Calculated properties

- β-Si₃N₄, In_Si: the study of a defect (r2SCAN, along one configuration coordinate) defect emission linewidth (FWHM) at room temperature 0.64 eV, Huang–Rhys parameter S of the defect center 8.8
- lithium tantalum oxide Li₅TaO₅ in C2/m, Mo_Ta: the study of a defect (r2SCAN, along one configuration coordinate) defect emission linewidth (FWHM) at room temperature 0.74 eV, Huang–Rhys parameter S of the defect center 11.6